Calculated properties

hexagonal CrPtAl in P6$_3$/mmc by r2SCAN (remark: not the ground state) -> cell volume V (6 atoms) 88.93 Å³
hexagonal NaLiO$_2$ in P6$_3$/mmc by r2SCAN -> cell volume V 80.32 Å³, number of formula units Z 2
delafossite LuAgO2 in R-3m by PBE -> cell volume V (hexagonal axes, Z = 3) 193.5 Å³
hexagonal Zr$_3$Mo$_2$Si$_3$B in P6$_3$/mcm by r2SCAN -> cell volume V (18 atoms) 279.4 Å³
trigonal TiRe$_3$S$_6$Te$_2$ in P3m1 by BEEF-vdW -> cell volume V 252.9 Å³, number of formula units Z 1
monoclinic AgGaOS in P2$_1$/c by GAM -> cell volume V 321.4 Å³, number of formula units Z 4
trigonal CdMgSSe in P3m1 by PET-OMAD-S (machine-learned potential) -> cell volume V (4 atoms) 101.4 Å³
monoclinic ordered AuI$_{0.75}$Br$_{0.25}$ in Cm by r2SCAN+rVV10 -> cell volume V (16 atoms) 522.2 Å³
rhombohedral Ti$_{13}$Sn$_8$N$_7$ in R$\bar{3}$m by r2SCAN -> cell volume V (hexagonal axes, Z = 3) 1252 Å³
rhombohedral ordered Sc$_{0.5}$In$_{0.5}$N in R$\bar{3}$m by PBE -> cell volume V (hexagonal axes) 146.6 Å³, number of atoms in the cell 12, volume per atom 12.22 Å³
wurtzite AlAs in P63mc by r2SCAN -> cell volume V (4 atoms) 91.48 Å³
cubic perovskite TlNiF$_3$ in Pm$\bar{3}$m by TM (remark: not the ground state) -> cell volume V (Z = 1) 67.64 Å³
NbCoP in Pnma by r2SCAN+rVV10 -> cell volume V (12 atoms) 150.2 Å³
trigonal RbTlHfF$_6$ in P312 by LDA -> cell volume V (Z = 1) 172.1 Å³, volume per atom 19.12 Å³
Li2MgSn in P4/mmm by r2SCAN -> cell volume V 76.48 Å³, number of atoms in the cell 4
monoclinic CdMgV$_2$O$_7$ in C2 by SevenNet-l3i5 (machine-learned potential) -> cell volume V 301.2 Å³, number of atoms in the cell 22, volume per atom 13.69 Å³